Task: estimate the r2SCAN with spin–orbit coupling result for electron carriers in PtGeO₄ in C2/m, No. 12.
Answer: maximum power factor divided by relaxation time at 300 K 9.3 ×10¹⁰ W/(m K² s), maximum power factor divided by relaxation time at 600 K 32 ×10¹⁰ W/(m K² s) and maximum power factor divided by relaxation time at 900 K 56 ×10¹⁰ W/(m K² s)

Q: What does HSE06 with spin–orbit coupling give for electron carriers in Zn₂SiO₄ (zinc silicate) in I4̄2d, No. 122?
A: The maximum power factor divided by relaxation time at 300 K is 2.5 ×10¹⁰ W/(m K² s), the maximum power factor divided by relaxation time at 600 K is 7.0 ×10¹⁰ W/(m K² s) and the maximum power factor divided by relaxation time at 900 K is 13 ×10¹⁰ W/(m K² s).

Q: What does r2SCAN with spin–orbit coupling give for free holes in BiAlO₃ in R3m, No. 160?
A: The maximum power factor divided by relaxation time at 300 K with a Seebeck coefficient magnitude of at least 100 μV/K is 5.0 ×10¹⁰ W/(m K² s).

Task: estimate the r2SCAN with spin–orbit coupling result for free holes in BiScTeO₆ in P3̄1c, No. 163.
Answer: maximum power factor divided by relaxation time at 600 K 20 ×10¹⁰ W/(m K² s) and maximum power factor divided by relaxation time at 900 K 31 ×10¹⁰ W/(m K² s)

Task: estimate the r2SCAN with spin–orbit coupling result for electrons in Sr2ScAlSe5 in Cmc21.
Answer: maximum power factor divided by relaxation time at 300 K 5.0 ×10¹⁰ W/(m K² s), maximum power factor divided by relaxation time at 600 K 11 ×10¹⁰ W/(m K² s) and maximum power factor divided by relaxation time at 900 K 16 ×10¹⁰ W/(m K² s)

Task: estimate the HSE06 with spin–orbit coupling result for free holes in Ga₂S₃ (gallium(III) sulfide) in Imm2, No. 44.
Answer: maximum power factor divided by relaxation time at 300 K 11 ×10¹⁰ W/(m K² s), maximum power factor divided by relaxation time at 600 K 29 ×10¹⁰ W/(m K² s) and maximum power factor divided by relaxation time at 900 K 42 ×10¹⁰ W/(m K² s)

Q: What does r2SCAN with spin–orbit coupling give for free holes in Ag₂HgGeTe₃Se in Cm, No. 8 (remark: The undoped crystal's own electrons and holes change the coefficient by 10 μV/K or more up to 10¹⁸ per cm³ at 300 K, up to 10¹⁹ at 600 K and up to 10²⁰ at 900 K, and the second set's often at heavier doping and lower temperature too. Those values, of which some even have their sign reversed, hang on the gap, and on giving electrons and holes the same relaxation time. r2SCAN usually makes a gap too narrow. HSE06 gives these bands a gap of 0.38 eV)?
A: The maximum power factor divided by relaxation time at 300 K is 7.5 ×10¹⁰ W/(m K² s), the maximum power factor divided by relaxation time at 600 K is 25 ×10¹⁰ W/(m K² s) and the maximum power factor divided by relaxation time at 900 K is 42 ×10¹⁰ W/(m K² s).

Task: estimate the r2SCAN with spin–orbit coupling result for electron carriers in Mg₃CdTe₄ in P4̄3m, No. 215.
Answer: maximum power factor divided by relaxation time at 300 K 2.2 ×10¹⁰ W/(m K² s), maximum power factor divided by relaxation time at 600 K 7.7 ×10¹⁰ W/(m K² s) and maximum power factor divided by relaxation time at 900 K 17 ×10¹⁰ W/(m K² s)

Task: estimate the HSE06 with spin–orbit coupling result for electron carriers in C₁₂H₁₂F₄O₈Zn in P1̄, No. 2.
Answer: maximum power factor divided by relaxation time at 300 K 6.0 ×10¹⁰ W/(m K² s), maximum power factor divided by relaxation time at 600 K 7.1 ×10¹⁰ W/(m K² s) and maximum power factor divided by relaxation time at 900 K 6.4 ×10¹⁰ W/(m K² s)

Task: estimate the HSE06 with spin–orbit coupling result for electrons in Na2PtH4 in I4/mmm.
Answer: maximum power factor divided by relaxation time at 300 K 3.2 ×10¹⁰ W/(m K² s), maximum power factor divided by relaxation time at 600 K 9.1 ×10¹⁰ W/(m K² s) and maximum power factor divided by relaxation time at 900 K 17 ×10¹⁰ W/(m K² s)

Task: estimate the HSE06 with spin–orbit coupling result for electron carriers in Li₄Ca(BO₃)₂ in Pnnm, No. 58.
Answer: maximum power factor divided by relaxation time at 300 K 3.5 ×10¹⁰ W/(m K² s), maximum power factor divided by relaxation time at 600 K 9.8 ×10¹⁰ W/(m K² s) and maximum power factor divided by relaxation time at 900 K 18 ×10¹⁰ W/(m K² s)

Q: What does r2SCAN with spin–orbit coupling give for electron carriers in SrIr₂Ge₂ in I4/mmm, No. 139 (remark: The undoped crystal's own electrons and holes change the coefficient by 10 μV/K or more up to 10²¹ per cm³ at 300 K, up to 10²¹ at 600 K and up to 10²¹ at 900 K, and the second set's often at heavier doping and lower temperature too. Those values hang on the overlap, and on giving electrons and holes the same relaxation time. HSE06 gives these bands no gap)?
A: The maximum power factor divided by relaxation time at 300 K is 0.0074 ×10¹⁰ W/(m K² s), the maximum power factor divided by relaxation time at 600 K is 0.059 ×10¹⁰ W/(m K² s) and the maximum power factor divided by relaxation time at 900 K is 0.19 ×10¹⁰ W/(m K² s).

Task: estimate the r2SCAN with spin–orbit coupling result for electron carriers in ZnHfF₆ in Fm3̄m, No. 225.
Answer: maximum power factor divided by relaxation time at 300 K 3.2 ×10¹⁰ W/(m K² s), maximum power factor divided by relaxation time at 600 K 8.9 ×10¹⁰ W/(m K² s) and maximum power factor divided by relaxation time at 900 K 15 ×10¹⁰ W/(m K² s)

Q: What does HSE06 with spin–orbit coupling give for electrons in C12H21N2NaS in P-1 (remark: The electrons are so heavy that they may hop rather than move in bands, which the calculation assumes)?
A: The maximum power factor divided by relaxation time at 300 K is 1.9 ×10¹⁰ W/(m K² s), the maximum power factor divided by relaxation time at 600 K is 1.7 ×10¹⁰ W/(m K² s) and the maximum power factor divided by relaxation time at 900 K is 1.9 ×10¹⁰ W/(m K² s).

Q: What does HSE06 with spin–orbit coupling give for electron carriers in Ca₂MgBiN in P4/mmm, No. 123?
A: The maximum power factor divided by relaxation time at 300 K is 2.2 ×10¹⁰ W/(m K² s), the maximum power factor divided by relaxation time at 600 K is 8.2 ×10¹⁰ W/(m K² s) and the maximum power factor divided by relaxation time at 900 K is 17 ×10¹⁰ W/(m K² s).

Task: estimate the HSE06 with spin–orbit coupling result for electron carriers in CuGa₅S₈ in P4̄2m, No. 111.
Answer: maximum power factor divided by relaxation time at 300 K with a Seebeck coefficient magnitude of at least 100 μV/K 2.0 ×10¹⁰ W/(m K² s), maximum power factor divided by relaxation time at 600 K with a Seebeck coefficient magnitude of at least 100 μV/K 13 ×10¹⁰ W/(m K² s) and maximum power factor divided by relaxation time at 900 K with a Seebeck coefficient magnitude of at least 100 μV/K 31 ×10¹⁰ W/(m K² s)